Formula & Symmetry & Functional & Remark & Magnetic moment per formula unit [μB] \\
\hline
Lu2Si2O7 & P43212 & DFT-r2SCAN & - & 0.00 \\
MnFeAgAl3 & I4/mmm & AM05 & another spin order may be lower & 2.27 \\
CsCrPuO6 & Imma & r2SCAN+U & - & 3.00 \\
Ru13Ir3 & P4/mmm & DFT-PBEsol & another spin order may be lower & 8.30 \\